[r2SCAN] V4CuAlC2 (No. 187): absolute value of eQV_zz/h at the aluminum nucleus = 12.6 MHz, highest NQR transition frequency for Al = 3.77 MHz, C-site Vzz = 0.10 ×10²¹ V/m², asymmetry parameter of the electric field gradient at C = 0.00